DFT results

crystal, space group, functional, result
Sc4Cu3Zn, "P4/mmm, No. 123", DFT (r2SCAN), net spin moment 0.00 μB per atom
Eu2Cu(SO4)2(TeO3)2, "P-1, No. 2", r2SCAN+U, EFG tensor eigenvalue Vzz for Cu -18.2 ×10²¹ V/m²; η of the EFG at Cu 0.25; size of the Cu NMR quadrupolar coupling CQ 96.9 MHz; highest pure quadrupole resonance frequency of copper 48.9 MHz; EFG tensor eigenvalue Vzz for Te -48.0 ×10²¹ V/m²; η of the EFG at Te 0.19